First-principles data

Q: What does DFT (r2SCAN) give for YLaAgCu (F-43m, cubic)?
A: The volume of the conventional unit cell (Z = 4) is 390.3 Å³.

Task: estimate the DFT (r2SCAN) result for ThBeSi (P6₃/mmc, hexagonal).
Answer: unit-cell volume 114.5 Å³, number of formula units Z 2 and volume per atom 19.08 Å³

Q: What does HSE06+D3(BJ) give for HfMoS₃Te (P3m1, trigonal)?
A: The conventional cell volume (Z = 1) is 118.1 Å³.

Q: What does DFT (PBEsol) give for Mg2BiN (R-3m)?
A: The unit-cell volume (hexagonal axes) is 209.6 Å³ and the number of atoms in the cell is 12.

Task: estimate the DFT (LDA) result for calcium indate (CaIn₂O₄) (R-3m, rhombohedral).
Answer: unit-cell volume (hexagonal axes, Z = 3) 303.4 Å³ and volume per atom 14.45 Å³

Q: What does r2SCAN+rVV10 give for Er₂MgSe₄ (Fd-3m, cubic)?
A: The unit cell volume (56 atoms) is 1516 Å³ and the volume per atom is 27.07 Å³.

Q: What does DFT (r2SCAN) give for clinopyroxene manganese metagermanate (remark: not the ground state)?
A: The unit cell volume (40 atoms) is 474.5 Å³ and the volume per atom is 11.86 Å³.

Task: estimate the DFT (PBEsol) result for PdO₂F (C222₁, orthorhombic).
Answer: unit cell volume (Z = 4) 182.9 Å³

Task: estimate the DFT (r2SCAN) result for wurtzite gallium phosphide (P6₃mc, hexagonal).
Answer: unit cell volume 81.00 Å³, number of atoms in the cell 4 and volume per atom 20.25 Å³

Task: estimate the PBE+D3(BJ) result for In₄SbP₃ (P-43m, cubic).
Answer: unit-cell volume 223.7 Å³ and number of formula units Z 1

Q: What does DFT (r2SCAN) give for Ca₄Mg₂SSe₅ (C2/m, monoclinic)?
A: The unit cell volume (24 atoms) is 571.9 Å³ and the volume per atom is 23.83 Å³.

Task: estimate the B3LYP result for Mg₂Zn₃S₂Se₃ (Imm2, orthorhombic).
Answer: unit cell volume 475.5 Å³, number of formula units Z 2 and volume per atom 23.77 Å³